Computed values

compound & symmetry & method & remark & result \\
\hline
cubic Hf2MnPd & Fm-3m & PBEsol & - & volume of the conventional unit cell (16 atoms) 262.6 Å³ \\
In & I-43d & r²SCAN+rVV10 & - & unit cell volume (12 atoms) 309.6 Å³ \\
kesterite Cu2GeTe4Zn & - & HSE06 & - & cell volume (Z = 2) 440.5 Å³; volume per atom 27.53 Å³ \\
tetragonal AgCa2O10Ta3 & P4/mmm & PBE & - & conventional cell volume 230.1 Å³; number of atoms in the cell 16 \\
orthorhombic NiSc6Si3 & Amm2 & PBE & - & unit cell volume (Z = 2) 382.6 Å³; volume per atom 19.13 Å³ \\
tetragonal CoNi4 & I4/m & r2SCAN & - & cell volume (10 atoms) 105.3 Å³ \\
Co3B & I-4 & r2SCAN & - & volume of the unit cell 293.8 Å³; number of formula units Z 8 \\
trigonal Pb3Se4Zn & P3m1 & PBEsol & - & conventional cell volume 260.1 Å³; number of formula units Z 1; volume per atom 32.52 Å³ \\
trigonal O9Ta2Zn4 & P-3c1 & r2SCAN & - & cell volume V 327.9 Å³; number of formula units Z 2 \\
tetragonal N5NbY4 & I4 & PET-OMAD-S (machine-learned potential) & doubtful & unit cell volume 264.5 Å³; number of formula units Z 2; volume per atom 13.22 Å³ \\
cubic MgNi2Zr & Fm-3m & EAM (force field) & - & volume of the unit cell 256.1 Å³; number of atoms in the cell 16 \\
CuAu-ordered AlGaN2 & P-4m2 & PET-MAD-S 1.6 (machine-learned potential) & - & unit cell volume 43.62 Å³; number of formula units Z 1 \\
Be3CdZn2Te6 & P3m1 & r2SCAN & - & unit cell volume (12 atoms) 319.2 Å³ \\
tetragonal barium indate & P4/mmm & SCAN+rVV10 & - & volume of the unit cell 146.4 Å³; number of formula units Z 1 \\
orthorhombic Ge2N2O & Cmc21 & r2SCAN & - & cell volume V 276.0 Å³; number of formula units Z 4 \\
Ni3Ag2Cu2 & I4mm & EAM (force field) & - & conventional cell volume 187.4 Å³; number of atoms in the cell 14 \\